Rb2Ag2SnCl6 in C2/m; r2SCAN+rVV10; CBM effective mass 0.59 m_e
GaB3Sb2As2 in Cm, +1% uniaxial strain along [010]; LC-ωPBE; calculated band-gap energy 5.23 eV
NH4In(C2O4)2·2H2O in P6222; r2SCAN+rVV10; isochoric specific heat capacity (298 K) 0.884 J/g·K
GaMn in R-3m, No. 166; HSE06 hybrid DFT; density of electronic states g(E) within roughly 0.4 eV on either side of the Fermi level 0.402 states/eV per atom; degree of spin polarisation around EF -54.50 %; maximum local spin moment 3.766 μ_B
Sr14Al8Ge3 in R-3, (01-12) surface, ending in half a plane of Sr over Al; r2SCAN meta-GGA; work function 2.84 eV
Br3F3N3P3 in Cmc2_1, No. 36; r2SCAN+rVV10; compression modulus 11 GPa
MnO3Te in Pnma, No. 62; r2SCAN+U; VB1–VB2 splitting in the spin channel of the VBM 0.00 eV
Lu2OF4 in Pmc21; an estimate of Ce³⁺'s light (r2SCAN+U ΔSCF and a learned potential's force constants, scaled to measurement); estimated photon energy of 5d → 4f emission from trivalent cerium 3.76 eV
Ir4Y11Zn9 in Cmmm, No. 65; r2SCAN meta-GGA; N(EF) with SOC 0.52 per eV per atom; SOC-corrected cohesive energy 4.03 eV/atom
double perovskite GdO6RuSr2(10-1) slab, outermost layer O, subsurface O and O; r2SCAN meta-GGA; offset of occupied surface levels above the VB edge 0.14 eV; directionally averaged tensile surface stress 0.9 N/m
CrB-type SiY; SevenNet-0 (machine-learned potential); wavenumber of the lowest-lying optical phonon at the Brillouin zone centre (negative if imaginary) 101.6 1/cm
SeSi in Cmc2_1, No. 36, ultrathin sheet, 2L; r2SCAN+D3(BJ); cleaving energy 0.29 J m⁻²